1. NaHf$_{2}$(AsO$_{4}$)$_{3}$ [#167], N-for-O substitution (NO), Wyckoff position 36f (0.01, 0.19, 0.19), at the chemical potential limit most favorable to the defect: r2SCAN with HSE06 band edges defect formation energy E^f for a mid-gap Fermi level 3.49 eV
2. gamma-TeO$_{2}$, Sb-for-Te substitution (SbTe), defect formation energy minimized over growth conditions: r2SCAN with HSE06 band edges defect formation energy E^f for a mid-gap Fermi level 0.51 eV